Cu₂HgSnSe₂Te₂ (Fmm2) (-1% uniaxial strain parallel to [010]) was studied in SevenNet-0 (machine-learned potential), where its energy relative to the unstrained structure equals 0.248 meV atom⁻¹ and its uniaxial stress (tension positive) equals -0.282 GPa.
K₂HgSnSe₄ (I-42m) ((001) biaxial strain, ε = -3%) was studied in SG4, where its energy relative to the unstrained structure equals 8.173 meV atom⁻¹ and its average in-plane stress (tensile positive) equals -1.631 GPa.
Mg3Cd3Se5Te (P3m1) (-1.6% uniaxial strain along [0001]) was studied in PBEsol, where its energy relative to the unstrained structure equals 1.095 meV atom⁻¹ and its uniaxial stress (tension positive) equals -0.763 GPa.
A two-dimensional crystal of Sn₂SeTe (in-plane ε_xx = ε_yy = -1.2%) was studied in r2SCAN-L, where its energy relative to the unstrained structure equals 2.366 meV atom⁻¹ and its average in-plane stress (tensile positive) equals -1.339 N/m.
Within PBEsol, Ge₅Si₃ (Cm) ((010) biaxial strain, ε = -2%) is found to have an energy relative to the unstrained structure of 9.881 meV atom⁻¹ and an average in-plane stress (tensile positive) of -3.734 GPa.
Within PBEsol, Ag₂Te₂Se (C2/m) ((001) biaxial strain, ε = -3%) (remark: doubtful) is found to have an energy relative to the unstrained structure of 6.078 meV atom⁻¹.
NaICl₂ (C2/c) (+2% (001) biaxial strain, out-of-plane dimension fixed) was studied in WC, where its energy relative to the unstrained structure equals 1.405 meV atom⁻¹ and its average in-plane stress (tensile positive) equals 0.527 GPa.
Within PBEsol, SC16 gallium monoarsenide (+2% uniaxial strain parallel to [001]) is found to have an energy relative to the unstrained structure of 2.624 meV atom⁻¹ and a uniaxial stress (tension positive) of 2.072 GPa.
Ca4PtAg (C2/c) (+2.4% biaxial strain in the (001) plane) was studied in PET-OMat-S (machine-learned potential), where its energy relative to the unstrained structure equals 5.573 meV atom⁻¹ and its average in-plane stress (tensile positive) equals 1.184 GPa.
rock-salt YN (Fm-3m) (+3% uniaxial strain along [001]) was studied in r2SCAN, where its energy relative to the unstrained structure equals 10.91 meV atom⁻¹ and its uniaxial stress (tension positive) equals 7.532 GPa.
Within MACE-MPA-0 (machine-learned potential), Zr6IrSb2 (P-62m) (+2.4% biaxial strain in the (0001) plane) is found to have an energy relative to the unstrained structure of 13.64 meV atom⁻¹ and an average in-plane stress (tensile positive) of 4.036 GPa.
Within r2SCAN, Sc2InGaN4 (R3m) (+2.4% uniaxial strain along [0001]) is found to have an energy relative to the unstrained structure of 7.638 meV atom⁻¹ and a uniaxial stress (tension positive) of 9.352 GPa.
Within r2SCAN, cubic antiperovskite Ca3GeO (Pm-3m) (+0.75% uniaxial strain along [001]) is found to have an energy relative to the unstrained structure of 0.479 meV atom⁻¹ and a uniaxial stress (tension positive) of 0.971 GPa.
Mg₂ZnN₂ (I4/mmm) (-3.6% (100) biaxial strain, out-of-plane dimension fixed) was studied in r2SCAN, where its energy relative to the unstrained structure equals 39.26 meV atom⁻¹ and its average in-plane stress (tensile positive) equals -15.73 GPa.
GaAlN₂ (P4/nmm) ((001) biaxial strain, ε = -0.8%) was studied in PBEsol, where its energy relative to the unstrained structure equals 1.736 meV atom⁻¹ and its average in-plane stress (tensile positive) equals -3.594 GPa.
Within rigid-ion Morse (force field), MgZnO2 (P4/nmm) (-3% biaxial strain in the (001) plane) is found to have an energy relative to the unstrained structure of 20.33 meV atom⁻¹ and an average in-plane stress (tensile positive) of -12.65 GPa.